Computed values

DFT (r2SCAN) run on tetragonal Ga2CuPd4Fe (space group #123) finished: states at the Fermi level per eV per atom of its element (Fe 3d) = 1.10, states at the Fermi level per eV per atom of its element (Pd 4d) = 0.22, states at the Fermi level per eV per atom of its element (Cu 3d) = 0.11, states at the Fermi level per eV per atom of its element (Ga 4s) = 0.049, states at the Fermi level per eV per atom of its element (Ga 4p) = 0.38
DFT (r2SCAN) run on orthorhombic Ir3CaSi2 (space group #74) finished: states at the Fermi level per eV per atom of its element (Ca 3d) = 0.13, states at the Fermi level per eV per atom of its element (Ir 5d) = 0.35, states at the Fermi level per eV per atom of its element (Si 3p) = 0.18
DFT (r2SCAN) run on hexagonal Ir5Mo (space group #189) finished: states at the Fermi level per eV per atom of its element (Mo 4d) = 0.36, states at the Fermi level per eV per atom of its element (Ir 5d) = 0.70
r2SCAN+rVV10 run on monoclinic BiLa4SbS2 (space group #10) finished: states at the Fermi level per eV per atom of its element (La 5d) = 0.68, states at the Fermi level per eV per atom of its element (La 4f) = 0.13, states at the Fermi level per eV per atom of its element (Bi 6s) = 0.002, states at the Fermi level per eV per atom of its element (Bi 6p) = 0.14, states at the Fermi level per eV per atom of its element (Sb 5s) = 0.002, states at the Fermi level per eV per atom of its element (Sb 5p) = 0.12
DFT (r2SCAN) run on Zr2AsPS2 (space group Imm2) finished: states at the Fermi level per eV per atom of its element (Zr 4d) = 0.29, states at the Fermi level per eV per atom of its element (As 4s) = 0.005, states at the Fermi level per eV per atom of its element (As 4p) = 0.16, states at the Fermi level per eV per atom of its element (P 3p) = 0.12, states at the Fermi level per eV per atom of its element (S 3p) = 0.062
DFT (r2SCAN) run on cubic Ni6Zr3Si2 (space group #229) finished: states at the Fermi level per eV per atom of its element (Zr 4d) = 0.88, states at the Fermi level per eV per atom of its element (Ni 3d) = 0.71, states at the Fermi level per eV per atom of its element (Si 3p) = 0.53
DFT (r2SCAN) run on hexagonal CdAgLa (space group #187) finished: states at the Fermi level per eV per atom of its element (La 5d) = 0.99, states at the Fermi level per eV per atom of its element (La 4f) = 0.12, states at the Fermi level per eV per atom of its element (Ag 4d) = 0.039, states at the Fermi level per eV per atom of its element (Cd 4d) = 0.009
DFT (r2SCAN) run on tetragonal Bi2YO4Se (space group #123) finished: states at the Fermi level per eV per atom of its element (Y 4d) = 0.012, states at the Fermi level per eV per atom of its element (Bi 6s) = 0.076, states at the Fermi level per eV per atom of its element (Bi 6p) = 0.034, states at the Fermi level per eV per atom of its element (O 2p) = 0.096, states at the Fermi level per eV per atom of its element (Se 4p) = 0.95
r2SCAN+rVV10 run on monoclinic NiTa2Se4S2 (space group #12) finished: states at the Fermi level per eV per atom of its element (Ni 3d) = 0.12, states at the Fermi level per eV per atom of its element (Ta 5d) = 0.41, states at the Fermi level per eV per atom of its element (Se 4p) = 0.067, states at the Fermi level per eV per atom of its element (S 3p) = 0.045
DFT (r2SCAN) run on tetragonal Zn3Pt4MgCa2 (space group #115) finished: states at the Fermi level per eV per atom of its element (Ca 3d) = 0.26, states at the Fermi level per eV per atom of its element (Pt 5d) = 0.16, states at the Fermi level per eV per atom of its element (Zn 3d) = 0.009
DFT (r2SCAN) run on CaCo3Ga2 (space group P6/mmm) finished: states at the Fermi level per eV per atom of its element (Ca 3d) = 0.22, states at the Fermi level per eV per atom of its element (Co 3d) = 0.52, states at the Fermi level per eV per atom of its element (Ga 4s) = 0.023, states at the Fermi level per eV per atom of its element (Ga 4p) = 0.28
r2SCAN+rVV10 run on orthorhombic AgTlCsCl4 (space group #63) finished: states at the Fermi level per eV per atom of its element (Tl 6s) = 0.042, states at the Fermi level per eV per atom of its element (Tl 6p) = 0.028, states at the Fermi level per eV per atom of its element (Ag 4d) = 0.84, states at the Fermi level per eV per atom of its element (Cl 3p) = 0.42
DFT (r2SCAN) run on orthorhombic SnPt3Ni (space group #62) finished: states at the Fermi level per eV per atom of its element (Ni 3d) = 1.22, states at the Fermi level per eV per atom of its element (Pt 5d) = 0.43, states at the Fermi level per eV per atom of its element (Sn 5s) = 0.059, states at the Fermi level per eV per atom of its element (Sn 5p) = 0.21
DFT (r2SCAN) run on monoclinic RuCaSr2O6 (space group #14) finished: states at the Fermi level per eV per atom of its element (Sr 4d) = 0.078, states at the Fermi level per eV per atom of its element (Ca 3d) = 0.027, states at the Fermi level per eV per atom of its element (Ru 4d) = 1.80, states at the Fermi level per eV per atom of its element (O 2p) = 0.43
DFT (r2SCAN) run on triclinic Co2Zr13 (space group #2) finished: states at the Fermi level per eV per atom of its element (Zr 4d) = 0.92, states at the Fermi level per eV per atom of its element (Co 3d) = 0.49
DFT (r2SCAN) run on Sc5Rh6Sn (space group Immm) finished: states at the Fermi level per eV per atom of its element (Sc 3d) = 0.26, states at the Fermi level per eV per atom of its element (Rh 4d) = 0.44, states at the Fermi level per eV per atom of its element (Sn 5s) = 0.027, states at the Fermi level per eV per atom of its element (Sn 5p) = 0.42
DFT (r2SCAN) run on tetragonal AlNiSrSi2 (space group #119) finished: states at the Fermi level per eV per atom of its element (Sr 4d) = 0.32, states at the Fermi level per eV per atom of its element (Ni 3d) = 0.41, states at the Fermi level per eV per atom of its element (Al 3p) = 0.069, states at the Fermi level per eV per atom of its element (Si 3p) = 0.21
DFT (r2SCAN) run on tetragonal Sn10Ni4Yb5 (space group #127) finished: states at the Fermi level per eV per atom of its element (Yb 5d) = 0.39, states at the Fermi level per eV per atom of its element (Yb 4f) = 1.35, states at the Fermi level per eV per atom of its element (Ni 3d) = 0.41, states at the Fermi level per eV per atom of its element (Sn 5s) = 0.047, states at the Fermi level per eV per atom of its element (Sn 5p) = 0.29
DFT (r2SCAN) run on Sc4CoGa (space group C2/c) finished: states at the Fermi level per eV per atom of its element (Sc 3d) = 0.68, states at the Fermi level per eV per atom of its element (Co 3d) = 0.25, states at the Fermi level per eV per atom of its element (Ga 4s) = 0.018, states at the Fermi level per eV per atom of its element (Ga 4p) = 0.40
DFT (r2SCAN) run on Sr11Zn4In9 (space group Cmmm) finished: states at the Fermi level per eV per atom of its element (Sr 4d) = 0.47, states at the Fermi level per eV per atom of its element (Zn 3d) = 0.006, states at the Fermi level per eV per atom of its element (In 5s) = 0.029, states at the Fermi level per eV per atom of its element (In 5p) = 0.49
DFT (r2SCAN) run on Mg5NiPd6 (space group Immm) finished: states at the Fermi level per eV per atom of its element (Ni 3d) = 1.28, states at the Fermi level per eV per atom of its element (Pd 4d) = 0.19
DFT (r2SCAN) run on tetragonal Ga4Au3IrCa2 (space group #115) finished: states at the Fermi level per eV per atom of its element (Ca 3d) = 0.31, states at the Fermi level per eV per atom of its element (Ir 5d) = 0.34, states at the Fermi level per eV per atom of its element (Au 5d) = 0.083, states at the Fermi level per eV per atom of its element (Ga 4s) = 0.040, states at the Fermi level per eV per atom of its element (Ga 4p) = 0.39
DFT (r2SCAN) run on orthorhombic Zn5Ca2Ge3 (space group #72) finished: states at the Fermi level per eV per atom of its element (Ca 3d) = 0.17, states at the Fermi level per eV per atom of its element (Zn 3d) = 0.006, states at the Fermi level per eV per atom of its element (Ge 4s) = 0.019, states at the Fermi level per eV per atom of its element (Ge 4p) = 0.18
DFT (r2SCAN) run on hexagonal PdRbH3 (space group #194) finished: states at the Fermi level per eV per atom of its element (Pd 4d) = 0.14, states at the Fermi level per eV per atom of its element (H 1s) = 0.075
DFT (r2SCAN) run on orthorhombic Ni3Sr2Si2 (space group #51) finished: states at the Fermi level per eV per atom of its element (Sr 4d) = 0.36, states at the Fermi level per eV per atom of its element (Ni 3d) = 0.70, states at the Fermi level per eV per atom of its element (Si 3p) = 0.52
DFT (r2SCAN) run on monoclinic Au5Ag12Cu (space group #12) finished: states at the Fermi level per eV per atom of its element (Cu 3d) = 0.073, states at the Fermi level per eV per atom of its element (Ag 4d) = 0.037, states at the Fermi level per eV per atom of its element (Au 5d) = 0.060
DFT (r2SCAN) run on Zr2Nb2Rh (space group I4/mmm) finished: states at the Fermi level per eV per atom of its element (Zr 4d) = 0.84, states at the Fermi level per eV per atom of its element (Nb 4d) = 0.98, states at the Fermi level per eV per atom of its element (Rh 4d) = 0.44
r2SCAN+rVV10 run on tetragonal BiGe5Te4 (space group #139) finished: states at the Fermi level per eV per atom of its element (Ge 4s) = 0.070, states at the Fermi level per eV per atom of its element (Ge 4p) = 0.11, states at the Fermi level per eV per atom of its element (Bi 6s) = 0.030, states at the Fermi level per eV per atom of its element (Bi 6p) = 0.53, states at the Fermi level per eV per atom of its element (Te 5s) = 0.009, states at the Fermi level per eV per atom of its element (Te 5p) = 0.19
DFT (r2SCAN) run on tetragonal InAu2Dy2 (space group #127) finished: states at the Fermi level per eV per atom of its element (Dy 5d) = 0.87, states at the Fermi level per eV per atom of its element (Au 5d) = 0.070, states at the Fermi level per eV per atom of its element (In 5s) = 0.039, states at the Fermi level per eV per atom of its element (In 5p) = 0.48
r2SCAN+rVV10 run on tetragonal BiPd2La2 (space group #127) finished: states at the Fermi level per eV per atom of its element (La 5d) = 0.92, states at the Fermi level per eV per atom of its element (La 4f) = 0.10, states at the Fermi level per eV per atom of its element (Pd 4d) = 0.19, states at the Fermi level per eV per atom of its element (Bi 6s) = 0.020, states at the Fermi level per eV per atom of its element (Bi 6p) = 0.49
DFT (r2SCAN) run on rhombohedral Zn2Pt7Ca3 (space group #166) finished: states at the Fermi level per eV per atom of its element (Ca 3d) = 0.21, states at the Fermi level per eV per atom of its element (Pt 5d) = 0.49, states at the Fermi level per eV per atom of its element (Zn 3d) = 0.011
r2SCAN+rVV10 run on tetragonal InRuBaP (space group #129) finished: states at the Fermi level per eV per atom of its element (Ba 5d) = 0.30, states at the Fermi level per eV per atom of its element (Ru 4d) = 0.17, states at the Fermi level per eV per atom of its element (In 5s) = 0.044, states at the Fermi level per eV per atom of its element (In 5p) = 0.38, states at the Fermi level per eV per atom of its element (P 3p) = 0.074